DFT results

Crystal & Space group & System & Method & Remark & Result \\
\hline
triclinic Ni2CrSe4 & P-1, #2 & - & DFT (r2SCAN) & - & ⟨q_Bader⟩(Ni) 0.60 e; ⟨q_Bader⟩(Cr) 1.21 e; ⟨q_Bader⟩(Se) -0.60 e \\
monoclinic HgCdO2 & C2/m, #12 & manganese incorporated on the cadmium sublattice (Mn_Cd), at the chemical potentials of the host's decomposition phases & r2SCAN with HSE06 band edges & further charges may be stable; The perfect crystal gains by a distortion that a defect or a carrier set off in another calculation, so it is probably unstable at 0 K, and these numbers are for the undistorted form & energy of formation for net charge +2 with the electron chemical potential at the VBM -1.73 eV \\
Ba2CrN3 & P-1 & - & DFT (r2SCAN) & - & net spin moment 0.00 μ_B/atom \\
PtSm2BaO5 & P4/mbm, #127 & samarium-on-platinum antisite & r2SCAN with HSE06 band edges & - & zero-phonon transition energy for hole capture by the q = 0 defect 2.70 eV; E_rel (h⁺ capture at q = 0) 1.40 eV; mean energy of the phonons coupled to hole capture by a centre of charge 0 55 meV; lower limit of the Huang-Rhys parameter for hole capture at q = 0 25.5; classical activation barrier to radiationless hole capture at a centre of charge 0 0.30 eV; vertical emission energy for radiative hole capture by the 0 state 1.30 eV \\
monoclinic Hf3Zr2TaN6 & C2/m, #12 & - & DFT (r2SCAN) & - & ⟨q_Bader⟩(Hf) 2.12 e; ⟨q_Bader⟩(Zr) 1.91 e; ⟨q_Bader⟩(Ta) 1.75 e; ⟨q_Bader⟩(N) -1.99 e \\
VCoSi & F-43m & - & r2SCAN with spin–orbit coupling & - & valence-band spin splitting 6 meV; spin-orbit-induced spin splitting in the conduction band 0.00 meV \\
CdAlSbS & R3m & - & r2SCAN with spin–orbit coupling & The undoped crystal's own electrons and holes change the coefficient by 10 μV/K or more up to 10¹⁸ per cm³ at 600 K and up to 10¹⁹ at 900 K, and the second set's often at heavier doping and lower temperature too. Those values hang on the gap, and on giving electrons and holes the same relaxation time. r2SCAN usually makes a gap too narrow. HSE06 gives these bands a gap of 0.83 eV & thermopower of the undoped material at 300 K assuming DOS-proportional scattering -613 uV/K; thermopower of the undoped material at 600 K assuming DOS-proportional scattering -368 uV/K; thermopower of the undoped material at 900 K assuming DOS-proportional scattering -276 uV/K \\
tetragonal Nd4Si2O7Te2S & I41/amd, #141 & - & hybrid DFT (HSE06) & 4f levels left out & calculated energy gap 3.03 eV \\
hexagonal Hf3Al3C5(0001)/cubic BeTe(110) & - & - & r2SCAN+rVV10 & this method failed a lab check: work of separation & work of separation 1.25 J/m² \\
LaSc5Ir4 & P4/mmm & - & DFT (r2SCAN) & - & ωp 2.84 eV; vF,rms 4.31 ×10⁵ m/s; ρ0 × λ 29.2 ×10⁻¹⁶ Ω m²; minimum plasma frequency 1.38 eV; highest plasma frequency ωp in any direction 3.33 eV; ρλ product along the best axis 21.5 ×10⁻¹⁶ Ω m² \\
SrO2 & Immm & -1% uniaxial strain along [100] & DFT (PBEsol) & - & min. optical phonon freq. at Γ (imag. as negative) 189.1 cm-1 \\
trigonal Rb3Cu2VCl9 & P-3m1, #164 & - & r2SCAN+U+rVV10 & - & ⟨q_Bader⟩(Rb) 0.87 e; ⟨q_Bader⟩(Cu) 0.90 e; ⟨q_Bader⟩(V) 1.76 e; ⟨q_Bader⟩(Cl) -0.69 e \\
tetragonal HfTaSi & I4/mmm, #139 & - & DFT (r2SCAN) & - & real part of the dielectric constant at a wavelength of 633 nm 1.7; imaginary part of the dielectric function at 633 nm 21 \\
cubic Nb(110)/cubic LaRu2(111) & - & - & r2SCAN+rVV10 & - & work of separation 3.44 J/m²; shortest nearest-neighbor distance across the interface 2.48 Å; contact potential difference Φ(Nb) − Φ(LaRu2) 2.60 eV \\
hexagonal Sc3Ru3SiAs2 & P-62m, #189 & - & DFT (r2SCAN) & - & bulk modulus B0 168 GPa \\
tetragonal BeMgCd2Te4 & P-42m, #111 & under biaxial strain of +0.8% in the (001) plane & DFT (PBEsol) & - & strain energy per atom 0.590 meV/atom; mean in-plane stress σ∥ (positive = tensile) 0.385 GPa \\